Computed values

We ran r²SCAN on the 193Ir Mössbauer spectrum of RbPaIrO6 (Imma) and found that its Ir IS vs. Ir metal is 0.86 mm/s.